First-principles data

We ran r2SCAN+rVV10 on tugarinovite-structured molybdenum dioxide (010) with a lanthanum (111) overlayer (remark: this method failed its lab check) and found that its work of interfacial separation per unit area is 3.02 J/m2, its W_ad (capped at 2γ_metal) is 1.70 J/m2 and its contact angle θ is 0 degrees. When hole carriers in Zn2Sn2AsP3 in C2, monoclinic is calculated with r2SCAN + SOC (remark: The undoped crystal's own electrons and holes change the coefficient by 10 μV/K or more up to 10¹⁸ per cm³ at 900 K, and the second set's often at heavier doping and lower temperature too. Those values hang on the gap, and on giving electrons and holes the same relaxation time. r2SCAN usually makes a gap too narrow. HSE06 gives these bands a gap of 1.37 eV), the peak thermoelectric power factor per relaxation time at room temperature is 12 ×10¹⁰ W/(m K² s), the peak thermoelectric power factor per relaxation time at 600 K is 39 ×10¹⁰ W/(m K² s) and the peak thermoelectric power factor per relaxation time at 900 K is 72 ×10¹⁰ W/(m K² s). We ran HSE on Cd4MnSe2Te3 in Imm2, orthorhombic (remark: not the ground state) and found that its average volume per atom is 32 Å³/atom. When Se on P's site in HgP2 in Pna21 (site 4a at 0.01 0.73 0.15, in the growth that favours it most) is calculated with r2SCAN with HSE06 band edges, the charge-state +1 formation energy (E_F at the VB maximum) is -0.06 eV, the charge-state 0 formation energy (E_F at the VB maximum) is 1.71 eV and the charge-state -1 formation energy (E_F at the VB maximum) is 2.76 eV. We ran r2SCAN+rVV10 on Sr2AuAs in Fm-3m (at 300 K) and found that its ω at 50% κ_ph accumulation is 78 1/cm and its ω at 90% κ_ph accumulation is 128 1/cm. We ran r²SCAN on intermetallic IrCu2Ga8 in C2/m, monoclinic and found that its Im ε_inter at ħω = 0.5 eV is 109, its Im ε_inter at ħω = 0.75 eV is 70, its Im ε_inter at ħω = 1 eV is 49, its Im ε_inter at ħω = 1.25 eV is 35, its Im ε_inter at ħω = 1.5 eV is 31 and its Im ε_inter at ħω = 2 eV is 28. We ran r2SCAN+U on CuMgP2O7 in P-1, triclinic and found that its bulk modulus K is 124 GPa. When intermetallic TaNbAu6Zn4 in P4/mmm, tetragonal (superlattice period 2 + 2) is calculated with GGA-PBEsol, the ΔH_f is -0.2 eV per atom.